DFT results

Calculations on AlInCuLiSe$_{4}$ (I$\bar{4}$) with PET-OMat-S (machine-learned potential) yield a unit cell volume (16 atoms) of 389.1 Å³.
With PET-MAD-S 1.6 (machine-learned potential), we obtain for Ti$_{4}$TaC$_{5}$ (I4/mmm) a cell volume (20 atoms) of 208.4 Å³.
With DFT (r2SCAN), we obtain for Pa2NiAsP (P63/mmc) a cell volume (Z = 2) of 195.3 Å³.
Calculations on Sn$_{2}$CoCu$_{4}$Ag (R3m) with PET-OMat-S (machine-learned potential) yield a unit-cell volume (hexagonal axes, Z = 3) of 360.2 Å³.
Calculations on GaSbO$_{4}$ (gallium antimonate) (P3$_{1}$21) with SevenNet-0 (machine-learned potential) yield a unit cell volume of 290.6 Å³ and a number of formula units Z of 3.
Calculations on Ni3Al2Ge (Cmcm) with DFT (r2SCAN) yield a cell volume V of 283.7 Å³ and a number of atoms in the cell of 24.
Calculations on ZrTiAg8 (C2/m) with PET-MAD-S 1.6 (machine-learned potential) yield a unit cell volume of 353.3 Å³ and a number of formula units Z of 2.
With DFT (r2SCAN), we obtain for AuLu$_{4}$Na$_{3}$O$_{8}$ (R$\bar{3}$m) a unit cell volume (hexagonal axes) of 655.7 Å³ and a number of atoms in the cell of 48.
With PET-OMat-S (machine-learned potential), we obtain for Mg$_{6}$S$_{5}$Te (R3) a cell volume V (hexagonal axes, 36 atoms) of 888.0 Å³ and a volume per atom of 24.67 Å³.
Calculations on Cu2GaScO4 (P-3m1) with PET-OMAD-S (machine-learned potential) yield a conventional cell volume of 93.94 Å³ and a number of formula units Z of 1.
Calculations on SrW5Si3 (Cmmm) with DFT (r2SCAN) yield a cell volume of 695.2 Å³ and a number of formula units Z of 4.
Calculations on Mg$_{2}$CaAsP (Cmmm) with hybrid DFT (HSE06) yield a cell volume V of 445.1 Å³ and a number of formula units Z of 4.
Calculations on AlYSrBaO$_{5}$ (Ima2) with PBE0 yield a unit cell volume of 508.0 Å³ and a number of atoms in the cell of 36.
Calculations on Bi$_{7}$Br$_{3}$ (C2/m) with DFT (PBEsol) yield a conventional cell volume (Z = 2) of 657.4 Å³.
Calculations on Z phase (CrNbN) with DFT-LDA yield a volume of the conventional unit cell of 65.15 Å³, a number of atoms in the cell of 6 and a volume per atom of 10.86 Å³.
With DFT (r2SCAN), we obtain for RhY$_{6}$O$_{12}$ (R$\bar{3}$) a cell volume V (hexagonal axes) of 765.5 Å³ and a number of atoms in the cell of 57.
With PBE+D3(BJ), we obtain for GaSbSeTe$_{2}$ (R3m) a conventional cell volume (hexagonal axes, 15 atoms) of 405.0 Å³ and a volume per atom of 27.00 Å³.
Calculations on Ge$_{3}$PbC$_{6}$ (R3m) with GFN1-xTB (tight binding) yield a unit cell volume (hexagonal axes, Z = 3) of 358.8 Å³.
With SCAN, we obtain for B2 rhodium aluminide (Pm$\bar{3}$m) a unit cell volume (2 atoms) of 25.89 Å³ and a volume per atom of 12.95 Å³.
Calculations on La2Bi4O9 (P21/c) with DFT (r2SCAN) yield a cell volume V of 1085 Å³ and a number of atoms in the cell of 60.
With DFT (r2SCAN), we obtain for Cr$_{2}$WV$_{2}$ (Cmcm) a unit cell volume of 262.8 Å³ and a number of formula units Z of 4.
With DFT (r2SCAN), we obtain for ZnBaSbP (P4/nmm) a unit-cell volume of 211.1 Å³ and a number of formula units Z of 2.
Calculations on Sn$_{3}$Ge$_{4}$SeTe$_{6}$ (C2/m) with DFT (PBEsol) yield a cell volume V (Z = 2) of 768.5 Å³.
Calculations on WTi$_{3}$CN (Imm2) with DFT (PBEsol) yield a unit-cell volume of 150.2 Å³ and a number of formula units Z of 2.
With DFT-LDA, we obtain for PdCuOSe (Cm) a unit cell volume (Z = 2) of 110.1 Å³.
Calculations on Cd$_{2}$BaLi$_{2}$Ge$_{2}$ (R$\bar{3}$m) with CHGNet 0.3.0 (machine-learned potential) yield a volume of the conventional unit cell (hexagonal axes) of 498.0 Å³ and a number of formula units Z of 3.
With LAK, we obtain for SrLa2PbO6 (R-3) a unit cell volume (hexagonal axes, Z = 3) of 513.8 Å³.
With PBE+D4, we obtain for AlCaCuAs$_{2}$ (Pmmm) a cell volume of 124.6 Å³, a number of formula units Z of 1 and a volume per atom of 24.93 Å³.
With MACE-MPA-0 (machine-learned potential), we obtain for In$_{2}$ScYN$_{4}$ (C2/m) a unit cell volume (16 atoms) of 209.3 Å³ and a volume per atom of 13.08 Å³.
With DFT (PBEsol), we obtain for Zr2VN3 (Immm) a unit cell volume (Z = 2) of 130.4 Å³.
Calculations on NaGdPd14S16 (C2) with DFT (r2SCAN) yield a unit cell volume (64 atoms) of 1146 Å³.
With hybrid DFT (HSE06), we obtain for NbKN$_{2}$ (Fd$\bar{3}$m) a unit cell volume (32 atoms) of 682.6 Å³.